Simulation summary

compound, space group, case, functional, result
URuSi, Pnma, -, DFT (r2SCAN), ρ 11.83 g/cm3; energy above the lowest-energy combination of other phases 28 meV/atom; density of states at the Fermi level 0.39 per eV per atom
MgHfCoRh, P4mm, -, DFT (r2SCAN), DOS at the Fermi level (SOC included) 0.33 per eV per atom; atomization energy per atom with SOC 4.92 eV atom⁻¹
SrBr2, Pnma, p-type carriers, HSE06 with spin–orbit coupling, peak relaxation-time-normalized power factor at room temperature 11 ×10¹⁰ W/(m K² s); peak relaxation-time-normalized power factor at 600 K 18 ×10¹⁰ W/(m K² s)
CaRh3Ga2, P6/mmm, -, hybrid DFT (HSE06), ΔHf -0.80 eV atom⁻¹
Tb2RhSi3, P63/mmc, -, DFT (r2SCAN), number of electrons in occupied 5d states per Tb atom 2.2; centroid of the occupied Tb 5d PDOS (EF = 0) -2.71 eV; number of electrons in occupied 4d states per Rh atom 8.4; centroid of the occupied Rh 4d PDOS (EF = 0) -2.77 eV; number of electrons in occupied 3p states per Si atom 2.9; centroid of the occupied Si 3p PDOS (EF = 0) -3.47 eV
Cs3Ag2GaS4, P21/c, temperature: 300, r²SCAN+rVV10, "phonon thermal conductivity κph in the direction where it is highest, from the Boltzmann equation with r2SCAN at room temperature 0.31 W m-1 K-1; isotropic average of the lattice thermal conductivity tensor at room temperature without isotopic disorder (phonon Boltzmann equation, r2SCAN meta-GGA) 0.28 W m-1 K-1; Γ_4ph/Γ_total of heat-carrying phonons at room temperature (r2SCAN, BTE) 27.5 %; phonon MFP at 50% of cumulative κL at room temperature from the Boltzmann transport equation with r2SCAN 8.2 nm; a-axis lattice thermal conductivity at room temperature (r2SCAN, phonon BTE) 0.28 W m-1 K-1; phonon thermal conductivity along b at room temperature from r²SCAN Boltzmann transport calculations 0.31 W m-1 K-1"
CaLa3Mn4O12, Pm, -, r²SCAN+U, number of electrons in occupied 5d states per La atom 1.1; centroid of the occupied La 5d PDOS (EF = 0) -4.34 eV; number of electrons in occupied 4f states per La atom 0.2; centroid of the occupied La 4f PDOS (EF = 0) -3.38 eV; number of electrons in occupied 3d states per Mn atom 4.9; centroid of the occupied Mn 3d PDOS (EF = 0) -4.52 eV
Y4GeP3, Pm-3m, -, DFT (r2SCAN), electric field gradient (EFG) Vzz at germanium nuclei 0.00 ×10²¹ V/m²; electric field gradient (EFG) Vzz at phosphorus nuclei -0.69 ×10²¹ V/m²; EFG asymmetry parameter η at the P site 0.00
Ta4Se9, Cm, spin-restricted, r²SCAN+D4, average volume per atom 26.4 Å³ per atom
Pd3Pt2Zn, Cmmm, -, DFT (r2SCAN), single-crystal elastic constant C44 68.3 GPa; single-crystal elastic constant C55 86.4 GPa; single-crystal elastic constant C66 93.2 GPa
FeGaO4, I41md, (001) plane strained biaxially by -0.8%, DFT (r2SCAN), calculated smallest direct gap 0.403 eV
ScP5, P21/m, T/K = 600, DFT (r2SCAN), size of cubic forces relative to harmonic forces in per cent for classical thermal motion 22; 4ph percentage of the scattering rate of heat-carrying modes 9; coherences' conductivity κC as a percentage of total lattice thermal conductivity 5
RhAu2Sn4, C2/m, -, DFT (r2SCAN), "free-carrier plasma frequency 5.33 eV; vF,rms 8.34 ×10⁵ m/s; ρλ 15.2 ×10⁻¹⁶ Ω m²; ωp,min 4.25 eV; largest intraband plasma frequency 6.58 eV; ρ0λ along the best axis 10.5 ×10⁻¹⁶ Ω m²"
YRh8P2, C2/m, -, DFT (r2SCAN), shear elastic modulus 88.0 GPa; Young's modulus of elasticity 233 GPa; Poisson's ratio 0.32; ρ 9.96 g/cm3; incompressibility K 218 GPa; universal anisotropy index A^U 0.57
Tl2SnTeO6, P-31c, -, r²SCAN+rVV10, electric field gradient (EFG) Vzz at oxygen nuclei 10.0 ×10²¹ V/m²; EFG asymmetry parameter η at the O site 0.84; magnitude of the O quadrupole coupling constant 6.21 MHz; highest pure quadrupole resonance frequency of oxygen 1.68 MHz
MgNi2, P63/mmc, -, DFT (r2SCAN), Re εr at 633 nm wavelength -9.3; dielectric loss factor ε″ at 633 nm wavelength 21